First-principles data

K2Na2STe (#99); PBEsol; bulk modulus B 21 GPa
Mg2ZnSb2 (#156); HSE06; computed minimum vertical gap between the valence and conduction bands 1.27 eV
PtZn2Ga (#194); r²SCAN+rVV10; mass density 10.64 g/cm^3; energy above the lowest-energy combination of other phases 9 meV per atom; cohesive energy (E_coh) 3.58 eV atom⁻¹; DOS at the Fermi level 0.20 per eV per atom
Ni3Ga7 (#229); r2SCAN; mean net atomic charge of Ni from Bader analysis -0.62 e; mean net atomic charge of Ga from Bader analysis 0.26 e
Na2TeO4 (#60), 300 K; r2SCAN; grain-interior phonon thermal conductivity parallel to a at 100 nm grain size 1.0 W/(m K); lattice thermal conductivity κ_L of an individual 100 nm crystallite along the b axis 0.83 W/(m K); lattice contribution to the thermal conductivity along c within one grain of size 100 nm 2.1 W/(m K)
Cu2Ge2AsP3 (#5); r2SCAN; optical absorption per unit volume of a small spherical particle in water between 400 and 700 nm 13 μm²/μm³; optical absorption per unit volume of a small spherical particle in water between 700 and 1350 nm 15 μm²/μm³
Y2AlGe (#38); r2SCAN; stiffness coefficient c11 159 GPa; stiffness coefficient c12 51.2 GPa; stiffness coefficient c13 28.0 GPa; stiffness coefficient c22 122 GPa; stiffness coefficient c23 43.6 GPa; stiffness coefficient c33 166 GPa
RbKAuAs (#40); r²SCAN+rVV10; occupation n_4p per Rb atom 6.0; DOS-weighted average of E − E_VBM over occupied Rb 4p states -12.03 eV; occupation n_3p per K atom 6.0; DOS-weighted average of E − E_VBM over occupied K 3p states -14.95 eV; occupation n_5d per Au atom 9.7; DOS-weighted average of E − E_VBM over occupied Au 5d states -3.80 eV
ZrGeTe3Se (#36); r²SCAN+rVV10; distance to the convex hull 47 meV per atom; cohesive energy (E_coh) 4.03 eV atom⁻¹; mass density 6.02 g/cm^3; energy of formation including the spin-orbit interaction -0.653 eV atom⁻¹
KCu3S2 (#12); r2SCAN; mean net atomic charge of K from Bader analysis 0.81 e; mean net atomic charge of Cu from Bader analysis 0.38 e; mean net atomic charge of S from Bader analysis -0.97 e
BaCa2MoN4 (#61); r2SCAN; band gap pressure coefficient 22.4 meV/GPa; computed dE_g/d ln V -1.64 eV; computed hydrostatic deformation potential of the lowest direct gap (dE/d ln V) -2.06 eV; K 73.4 GPa
Ta2Pt3Se8 (Pbam), As on Se's site, site 4g at 0.03 0.84 0, in the growth that favours it most; r²SCAN with HSE06 band edges; energy of defect formation with the Fermi level at the gap centre 1.25 eV
Nb7O13 (#2); r2SCAN; mean atomic volume 11.8 Å^3/atom
CuZn2In (P21/m); r2SCAN; stiffness coefficient c11 127 GPa; stiffness coefficient c12 63.7 GPa; stiffness coefficient c13 65.2 GPa; stiffness coefficient c22 110 GPa; stiffness coefficient c23 51.2 GPa; stiffness coefficient c33 138 GPa
BaTi10O20 (#2); r²SCAN+U shifted to the HSE06 gap; zero-frequency electronic refractive index 2.36; ε_inf 5.57; refractive index at a wavelength of 589 nm 2.06; birefringence in the long-wavelength limit 0.460; 589 nm birefringence 0.447; E_onset (direct absorption, α = 1/μm) 1.31 eV
CdAs2 (#92), 600 K; r²SCAN+rVV10; grain-interior phonon thermal conductivity parallel to a at 100 nm grain size 1.1 W/(m K); lattice thermal conductivity κ_L of an individual 100 nm crystallite along the b axis 1.1 W/(m K); lattice contribution to the thermal conductivity along c within one grain of size 100 nm 1.0 W/(m K)
Sn4AsSe3 (R-3m); r²SCAN+rVV10; mean atomic volume 25.9 Å^3/atom
Nb2NiSe6 (#12); r²SCAN+rVV10; bulk modulus B 41 GPa
LaSbSe (#44); r²SCAN+rVV10; Im ε_inter at ħω = 3 eV 7.9; Im ε_inter at ħω = 5 eV 8.7
KCO2H (#63), (100) plane strained biaxially by -2%; AM05 (remark: doubtful); harmonic average of the effective mass of holes over crystal directions 2.969 m₀
CaYNi2 (#38); r2SCAN; avg. Bader vol. (Ca) 14.5 Å3; avg. Bader vol. (Y) 18.5 Å3; avg. Bader vol. (Ni) 25.2 Å3
AlB2-type TiB2 (P6/mmm); r²SCAN+rVV10 (remark: doubtful: it includes the strain energy of another functional's geometry); enthalpy of formation -1.13 eV atom⁻¹ [lab value: formation enthalpy = -77.4 kcal/mol, or -1.12 eV/atom (298 K, oxygen bomb calorimetry)]
anglesite (PbSO4) (Pnma); PBE; enthalpy of formation -1.42 eV atom⁻¹ [lab value: formation enthalpy = -919.94 kJ/mol (anglesite, 298 K)]
BaLaAuTe2S (#63); r²SCAN+rVV10; distance to the convex hull 52 meV per atom; cohesive energy (E_coh) 4.70 eV atom⁻¹; mass density 6.94 g/cm^3; energy of formation including the spin-orbit interaction -1.636 eV atom⁻¹